Calculated properties

According to r²SCAN, intermetallic V2RhPd2 [No. 139] has a field gradient Vzz (Pd) of 3.95 ×10²¹ V/m², a field gradient's asymmetry (Pd) of 0.01, a quadrupole coupling size (Pd) of 63.1 MHz and a highest NQR line (Pd) of 18.9 MHz.
According to r2SCAN+rVV10, intermetallic Ba3Pd2Bi4 [No. 12] has a field gradient Vzz (Pd) of 6.72 ×10²¹ V/m², a field gradient's asymmetry (Pd) of 0.10, a quadrupole coupling size (Pd) of 107 MHz and a highest NQR line (Pd) of 32.1 MHz.
At the r²SCAN level, BaRh2Si2 [Fddd] shows a field gradient Vzz (Ba) of 10.0 ×10²¹ V/m², a field gradient's asymmetry (Ba) of 0.60, a quadrupole coupling size (Ba) of 57.1 MHz, a highest NQR line (Ba) of 30.2 MHz, a field gradient Vzz (Rh) of -3.55 ×10²¹ V/m² and a field gradient's asymmetry (Rh) of 0.63.
According to r²SCAN, intermetallic MgNbRu2 [No. 123] has a field gradient Vzz (Mg) of 0.02 ×10²¹ V/m², a field gradient Vzz (Nb) of -2.19 ×10²¹ V/m², a field gradient's asymmetry (Nb) of 0.00, a quadrupole coupling size (Nb) of 17.0 MHz, a highest NQR line (Nb) of 2.83 MHz and a field gradient Vzz (Ru) of -5.65 ×10²¹ V/m².
At the r²SCAN level, intermetallic Mg3Rh2 [No. 139] shows a field gradient Vzz (Rh) of 2.19 ×10²¹ V/m² and a field gradient's asymmetry (Rh) of 0.00.
At the r²SCAN level, yttrium aluminum germanide (Y5Al2Ge) [No. 140] shows a field gradient Vzz (Al) of -1.11 ×10²¹ V/m², a field gradient's asymmetry (Al) of 0.60, a quadrupole coupling size (Al) of 3.92 MHz, a highest NQR line (Al) of 1.11 MHz, a field gradient Vzz (Ge) of 1.06 ×10²¹ V/m² and a field gradient's asymmetry (Ge) of 0.00.
At the r²SCAN level, strontium magnesium germanide (Sr3Mg4Ge4) [No. 71] shows a field gradient Vzz (Mg) of -0.46 ×10²¹ V/m², a field gradient's asymmetry (Mg) of 0.91, a quadrupole coupling size (Mg) of 2.24 MHz and a highest NQR line (Mg) of 0.599 MHz.
According to r²SCAN, LiAgF4 [C2/c] has a field gradient Vzz (Li) of -0.043 ×10²¹ V/m², a field gradient's asymmetry (Li) of 0.87, a quadrupole coupling size (Li) of 0.041 MHz, a highest NQR line (Li) of 0.023 MHz, a field gradient Vzz (Ag) of -22.7 ×10²¹ V/m² and a field gradient's asymmetry (Ag) of 0.15.
At the r²SCAN level, intermetallic Hf3Pd2CuAl3 [No. 189] shows a field gradient Vzz (Al) of -1.29 ×10²¹ V/m², a field gradient's asymmetry (Al) of 0.75, a quadrupole coupling size (Al) of 4.57 MHz and a highest NQR line (Al) of 1.26 MHz.
At the r²SCAN level, intermetallic Pd8CuAl2 [No. 12] shows a field gradient Vzz (Cu) of -0.50 ×10²¹ V/m², a field gradient's asymmetry (Cu) of 0.18, a quadrupole coupling size (Cu) of 2.69 MHz, a highest NQR line (Cu) of 1.35 MHz, a field gradient Vzz (Al) of -1.07 ×10²¹ V/m² and a field gradient's asymmetry (Al) of 0.36.
At the r²SCAN level, scandium germanide (ScGe3) [No. 63] shows a field gradient Vzz (Sc) of -0.77 ×10²¹ V/m², a field gradient's asymmetry (Sc) of 0.26, a quadrupole coupling size (Sc) of 4.08 MHz and a highest NQR line (Sc) of 0.868 MHz.
At the r2SCAN+rVV10 level, PSiTe2Y4 [No. 10] shows a field gradient Vzz (Si) of 0.31 ×10²¹ V/m², a field gradient's asymmetry (Si) of 0.11, a field gradient Vzz (P) of -0.43 ×10²¹ V/m² and a field gradient's asymmetry (P) of 0.75.